Simulation summary

| Formula | Symmetry | System | Method | Remark | Result |
|---|---|---|---|---|---|
| HfO2 | Pca21 | vacancy of Hf next to interstitial H | DFT-HSE06 | the host may rearrange around v_Hf–H_i(+1); v_Hf(0) can rearrange into a lower defect; the host may rearrange around v_Hf(0); v_Hf can rearrange into a lower defect | binding energy Eb for V_Hf× + H_i• -> (V_Hf–H_i)• (positive if bound) 1.37 eV |
| bixbyite In2O3 | - | hafnium-silicon pair (Hf_In–Si_In) | PBE0 | - | binding energy Eb for Hf_In• + Si_In• -> (Hf_In–Si_In)•• (positive if bound) -0.06 eV |
| corundum (Al2O3) | - | fluorine-magnesium pair (F_O–Mg_Al) | DFT-HSE06 | - | binding energy Eb for F_O• + Mg_Al× -> (F_O–Mg_Al)• (positive if bound) 0.38 eV; binding energy Eb for F_O• + Mg_Al′ -> (F_O–Mg_Al)× (positive if bound) 0.78 eV; binding energy Eb for F_O′ + Mg_Al′ -> (F_O–Mg_Al)′′ (positive if bound) -0.12 eV |
| HfZrO4 | Pc, no. 7 | vacancy-hydrogen pair (V_Hf–H_i), ordered alloy phase | PBE0 | v_Hf can rearrange into a lower defect | binding energy Eb for V_Hf′′ + H_i• -> (V_Hf–H_i)′ (positive if bound) 1.73 eV; binding energy Eb for V_Hf′′′′ + H_i• -> (V_Hf–H_i)′′′ (positive if bound) 2.27 eV |
| wurtzite ZnO | - | zinc divacancy (V_Zn–V_Zn) | DFT-HSE06 | the host may rearrange around v_Zn–v_Zn(0) | binding energy Eb for V_Zn× + V_Zn× -> (V_Zn–V_Zn)× (positive if bound) 1.48 eV |
| hexagonal La2O3 | P-3m1 | Y on La's site next to interstitial O | DFT-HSE06 | the host may rearrange around O_i(+2) | binding energy Eb for Y_La× + O_i•• -> (Y_La–O_i)•• (positive if bound) 0.79 eV |
| alpha-BeO | - | vacancy-hydrogen pair (V_Be–H_i) | DFT-r2SCAN | - | binding energy Eb for V_Be× + H_i• -> (V_Be–H_i)• (positive if bound) 2.14 eV; binding energy Eb for V_Be′ + H_i• -> (V_Be–H_i)× (positive if bound) 2.99 eV; binding energy Eb for V_Be′′ + H_i• -> (V_Be–H_i)′ (positive if bound) 3.88 eV; binding energy Eb for V_Be′′ + H_i′ -> (V_Be–H_i)′′′ (positive if bound) -0.92 eV |
| rutile GeO2 | P42/mnm | Ga on Ge's site next to Sb on Ge's site | DFT-HSE06 | - | binding energy Eb for p-type limit, EF = Ev (positive if bound) 0.19 eV; binding energy Eb for EF = Ev + Eg/2 (positive if bound) 0.43 eV; binding energy Eb for n-type limit, EF = Ec (positive if bound) 0.43 eV; binding energy Eb for neutral pair from neutral constituents (positive if bound) 3.93 eV |
| hexagonal BN | - | carbon-hydrogen pair (C_N–H_i) | PBE0 | - | binding energy Eb for C_N′ + H_i• -> (C_N–H_i)× (positive if bound) 3.01 eV |
| m-ZrO2 | - | calcium-magnesium pair (Ca_Zr–Mg_Zr) | DFT-r2SCAN | the host may rearrange around Ca_Zr–Mg_Zr(-1) | binding energy Eb for Ca_Zr′ + Mg_Zr× -> (Ca_Zr–Mg_Zr)′ (positive if bound) 1.18 eV |
| diamond cubic Si | - | phosphorus-nickel pair (P_Si–Ni_i) | DFT-r2SCAN | - | binding energy Eb for P_Si• + Ni_i× -> (P_Si–Ni_i)• (positive if bound) -0.05 eV |
| Si2N2O | Cmc21 | B on Si's site next to C on N's site | DFT-r2SCAN | B_Si–C_N(+2) has rearranged away from the named sites; the host may rearrange around B_Si–C_N(+2); B_Si–C_N can rearrange into a lower defect | binding energy Eb for B_Si• + C_N• -> (B_Si–C_N)•• (positive if bound) 1.58 eV |
| zincblende ZnTe | - | chlorine-vacancy pair (Cl_Te–V_Zn) | DFT-HSE06 | the host may rearrange around Cl_Te(-1) | binding energy Eb for n-type limit, EF = Ec (positive if bound) 0.31 eV |
| rutile TiO2 | P42/mnm | Ga on Ti's site next to Nb on Ti's site | DFT-HSE06 | sensitive to the host's soft mode | binding energy Eb for Ga_Ti× + Nb_Ti• -> (Ga_Ti–Nb_Ti)• (positive if bound) 0.01 eV; binding energy Eb for Ga_Ti′ + Nb_Ti• -> (Ga_Ti–Nb_Ti)× (positive if bound) 0.00 eV; binding energy Eb for Ga_Ti′ + Nb_Ti× -> (Ga_Ti–Nb_Ti)′ (positive if bound) 0.09 eV |
| zincblende AlAs | F-43m, no. 216 | tellurium-vacancy pair (Te_As–V_Al) | DFT-HSE06 | v_Al can rearrange into a lower defect | binding energy Eb for Te_As• + V_Al× -> (Te_As–V_Al)• (positive if bound) 0.73 eV; binding energy Eb for Te_As• + V_Al′ -> (Te_As–V_Al)× (positive if bound) 1.16 eV; binding energy Eb for Te_As• + V_Al′′ -> (Te_As–V_Al)′ (positive if bound) 1.47 eV; binding energy Eb for Te_As• + V_Al′′′ -> (Te_As–V_Al)′′ (positive if bound) 1.78 eV |
| wurtzite AlN | - | magnesium-vacancy pair (Mg_Al–V_Al) | DFT-HSE06 | Mg_Al–v_Al(-4) may not be converged; Mg_Al–v_Al can rearrange into a lower defect; v_Al can rearrange into a lower defect | binding energy Eb for Mg_Al′ + V_Al′′′ -> (Mg_Al–V_Al)′′′′ (positive if bound) -1.35 eV |